First-principles data

Crystal & Symmetry & Theory & Cell volume per atom [Å3/atom] \\
\hline
Na2YTe2Cl & P-3m1 & r²SCAN & 28.9 \\
Tl2UO4 & Cmce & r²SCAN & 19.5 \\